DFT results

## orthorhombic AlSc$_{2}$YN$_{4}$ (#47)
SevenNet-0 (machine-learned potential) results
cell volume V: 93.33 Å³
number of formula units Z: 1

## monoclinic Hg5SSeTe3 (#8)
Stillinger-Weber (force field) results
unit cell volume: 613.0 Å³
number of formula units Z: 2

## monoclinic GaLaCa$_{3}$Sb$_{4}$ (#11)
r2SCAN results
volume of the unit cell: 2231 Å³
number of atoms in the cell: 72
volume per atom: 30.99 Å³

## tetragonal Ti$_{2}$RuBa$_{3}$O$_{9}$ (#123)
PBE results
unit cell volume: 194.9 Å³
number of formula units Z: 1
volume per atom: 13.00 Å³

## rhombohedral HfAlScMgO$_{6}$ (#146)
r2SCAN results
volume of the unit cell (hexagonal axes, 30 atoms): 318.9 Å³

## Li2Mg2In (I4/m)
r2SCAN results
unit cell volume (Z = 8): 786.0 Å³
volume per atom: 19.65 Å³

## hexagonal xenon (#194)
r2SCAN+rVV10 results
unit-cell volume: 114.7 Å³
number of atoms in the cell: 2

## tetragonal PrNi2Sb2 (#129)
r2SCAN results
volume of the conventional unit cell (Z = 2): 199.4 Å³
volume per atom: 19.94 Å³

## tetragonal Mg$_{2}$BaGe$_{2}$ (#129)
r2SCAN results
cell volume: 247.7 Å³
number of formula units Z: 2

## tetragonal BiTa (#109)
PBE results
cell volume V (8 atoms): 185.5 Å³
volume per atom: 23.19 Å³

## rhombohedral Bi$_{4}$Pb$_{3}$Te$_{6}$ (#166)
r2SCAN+rVV10 results
unit cell volume (hexagonal axes, Z = 3): 1345 Å³

## V2CrFe (Fm-3m)
SevenNet-0 (machine-learned potential) results
volume of the unit cell: 191.7 Å³
number of atoms in the cell: 16

## tetragonal In$_{4}$Se$_{5}$S (#119)
r2SCAN+rVV10 results
cell volume: 2150 Å³
number of formula units Z: 8

## LaYAg2 (Amm2)
GAM results
remark: doubtful: it relaxed to a cell whose proportions differ from the given one's by over 8%
volume of the conventional unit cell (Z = 2): 227.7 Å³

## rhombohedral AlSc$_{3}$O$_{6}$ (#146)
PBEsol results
cell volume V (hexagonal axes, Z = 3): 322.1 Å³

## Ba2SrPbF4Cl2I2 (Pm)
SevenNet-l3i5+D3(BJ) (machine-learned potential) results
unit cell volume (12 atoms): 302.2 Å³